DFT results

Calculations on the AgHg₂InS₄(010) surface in Cm (8.2 Å film) with r2SCAN+D3(BJ)+SOC (remark: doubtful: it includes the strain energy of another functional's geometry) yield a surface energy of 0.39 J/m².

With HSE06 + SOC, we obtain for hole-type charge carriers in SrAlSiN₃ in P2₁ a highest power factor over relaxation time (300 K) of 5.9 ×10¹⁰ W/(m K² s), a highest power factor over relaxation time (600 K) of 16 ×10¹⁰ W/(m K² s) and a highest power factor over relaxation time (900 K) of 28 ×10¹⁰ W/(m K² s).

Calculations on MgYAlPb₂ in P3m1 with WC yield a volume of 26.8 Å³ per atom.

With r2SCAN+U, we obtain for SrTi₄O₈ in P-1 an electron effective mass of 2.40 electron masses.

With DFT-r2SCAN, we obtain for antiperovskite Ca₃SnN an absorption of a small sphere in water (400 to 700 nm) of 8.6 μm²/μm³ and an absorption of a small sphere in water (700 to 1350 nm) of 19 μm²/μm³.

With DFT-HSE06, we obtain for interstitial H (Hᵢ) in Si₂N₂O in Cmc2₁ a metastable transition level above valence band (+1/0) of 4.41 eV, a metastable transition level below conduction band (+1/0) of 2.19 eV, a metastable transition level above valence band (0/-1) of 3.23 eV and a metastable transition level below conduction band (0/-1) of 3.38 eV.

Calculations on the L21 MnCu₂Al(110) surface (8.3 Å film) with optB86b-vdW (remark: doubtful) yield a spin polarisation near the Fermi level of -20.98 %.

With r2SCAN + SOC, we obtain for hole-type charge carriers in Sr₂Sb₂O₂Se₃ in C2/m (remark: The undoped crystal's own electrons and holes change the coefficient by 10 μV/K or more up to 10¹⁸ per cm³ at 900 K, and the second set's often at heavier doping and lower temperature too. Those values hang on the gap, and on giving electrons and holes the same relaxation time. r2SCAN usually makes a gap too narrow. HSE06 gives these bands a gap of 1.12 eV) a Seebeck coefficient at 600 K (doping 1e+18 per cm³) of 516 μV/K, a Seebeck coefficient at 600 K (doping 1e+19 per cm³) of 322 μV/K, a Seebeck coefficient at 600 K (doping 1e+20 per cm³) of 160 μV/K and a Seebeck coefficient at 600 K (doping 1e+21 per cm³) of 61 μV/K.

With DFT-r2SCAN, we obtain for HfRhIrCu in Pmmm a states at the Fermi level per eV per atom of its element (Hf 5d) of 0.25, a states at the Fermi level per eV per atom of its element (Rh 4d) of 1.19, a states at the Fermi level per eV per atom of its element (Ir 5d) of 1.33 and a states at the Fermi level per eV per atom of its element (Cu 3d) of 0.47.

With DFT-HSE06, we obtain for CaBePH in P4/nmm a magnetic moment of 0.00 μB per atom.

Calculations on cubic perovskite KMnF₃ with r2SCAN+U yield a bulk over shear modulus of 2.20, a longitudinal sound speed of 5.73 km/s, a transverse sound speed of 3.05 km/s, a mean sound speed of 3.40 km/s, a Debye temperature of 413 K and a minimum lattice thermal conductivity of 1.1 W/(m K). In experiments on it, the longitudinal speed of sound is 5.62 km/s (perovskite structure, polycrystal), the transverse speed of sound is 3.08 km/s (perovskite structure, polycrystal) and the Debye temperature is 408.7 K (perovskite, single crystal, 298 K, from elastic constants, from Hill average velocities, ultrasonic pulse).

Calculations on AlP0.5625Sb0.4375/Zn0.1875Cd0.8125Se on InP(110) with HSE06 + SOC (remark: this method failed a lab check: barrier for electrons) yield an electron barrier from the first layer into the second of -0.727 eV.

Calculations on indium replacing silicon at the interface between WSi₂(110) and Si(111) (1.95×10¹⁴ per cm²) with DFT-HSE06 (remark: the contact is strongly strained; an idealized interface; the same calculation in r2SCAN failed its lab check) yield a segregation energy (from the interior of Si) of -1.10 eV, a segregation energy (from the interior of WSi2) of -2.43 eV and a partition energy (inside WSi2 less inside Si) of 1.32 eV.

Calculations on amorphous Sn72Mg28 oxide with r2SCAN with HSE06's shift (remark: a learned potential made the glass) yield a theoretical Tauc gap of 2.683 eV and a refractive index at 633 nm of 1.968.

Calculations on Y₄PSe₃ in Cmmm with DFT-r2SCAN yield a permittivity at 633 nm (ε1) of -2.4 and a permittivity at 633 nm (ε2) of 3.0.

Calculations on Hf2CoGe in Amm2 with DFT-r2SCAN yield a magnetic moment of 0.00 μB per atom.

Calculations on Eu₅Bi₃ in P6₃/mcm with r2SCAN+rVV10 yield a log moment slope with log volume of -0.01 and a hydrostatic bulk modulus of 33.9 GPa.

Calculations on TiCu4Au in F-43m with DFT-r2SCAN yield a theoretical band gap of 0.00 eV.

With r2SCAN+rVV10, we obtain for non-crystalline zirconium hafnium lanthanum oxynitride (Hf/(Zr+Hf+La) = 0.4, La/(Zr+Hf+La) = 0.07, N/(N+O) = 0.5) (remark: a learned potential made the glass) a harmonic heat capacity (100 K) of 0.135 J/(g K), a harmonic heat capacity (150 K) of 0.201 J/(g K), a harmonic heat capacity (200 K) of 0.253 J/(g K), a harmonic heat capacity (250 K) of 0.292 J/(g K), a harmonic heat capacity (300 K) of 0.320 J/(g K) and a harmonic heat capacity (400 K) of 0.356 J/(g K).

Calculations on ZnBr2 in I41/acd with DFT-HSE06 yield a theoretical least direct gap of 4.52 eV, a theoretical band gap with spin-orbit coupling of 4.34 eV and a theoretical least direct gap with spin-orbit coupling of 4.34 eV.

Calculations on RuIr in Pmmn with DFT-r2SCAN yield a states at the Fermi level of 0.84 per eV per atom.

Calculations on Sc₃IrCu₂ in P-3m1 with DFT-r2SCAN yield an interband ε2 (3 eV) of 8.2 and an interband ε2 (5 eV) of 11.

With DFT-HSE06, we obtain for Sc2N in P-3m1 an elastic constant C44 of -0.02 GPa.

With rVV10, we obtain for PtNb2S4Se2 in C2/m (remark: without LO-TO splitting) a highest zone-center phonon of 358 cm⁻¹.

With DFT-r2SCAN, we obtain for TiFe₁₄Al in Cmmm a field gradient Vzz (Ti) of 2.14 ×10²¹ V/m², a field gradient's asymmetry (Ti) of 0.35, a quadrupole coupling size (Ti) of 12.8 MHz, a highest NQR line (Ti) of 2.70 MHz, a field gradient Vzz (Al) of 0.47 ×10²¹ V/m² and a field gradient's asymmetry (Al) of 0.39.

With HSE06 + SOC, we obtain for the AlₓGa₁₋ₓAs (x = 0.4375)/Hg₀.₁₈₇₅Zn₀.₅Mg₀.₃₁₂₅S interface on GaAs(110) a hole barrier from the first layer into the second of 1.309 eV, a theoretical first layer's gap of 1.921 eV and a theoretical second layer's gap of 2.602 eV.

Calculations on a missing N atom (V_N) in zinc-blende AlN with r2SCAN with HSE06 band edges yield an emission width at 300 K (electron capture at charge +2) of 0.65 eV.

Calculations on Hf₂AgZn₂ in P4/mbm with optB88-vdW (remark: doubtful: it includes the strain energy of another functional's geometry) yield a formation energy of -0.13 eV per atom.

Calculations on a neutral O vacancy (next to 3 Si) in ZrSi3O8 in Cmmm (24-atom cell) with PBE0 yield a theoretical gap between filled and empty levels of 2.979 eV.

With r2SCAN+rVV10, we obtain for RbBa2LaTe4 in P2/m a distance to the next valence band of 0.00 eV.

With DFT-PBEsol, we obtain for Ti₂PtNiSi₂ in R3m (remark: without LO-TO splitting) a highest zone-center phonon of 343 cm⁻¹.

With RPBE, we obtain for the TiMnNi₄Cu₃Al₅(11-20) surface in R3m (remark: on (11−20), with the saddle 0.10 eV below the gas) a barrier to splitting gaseous NH3 in RPBE of 0.00 eV.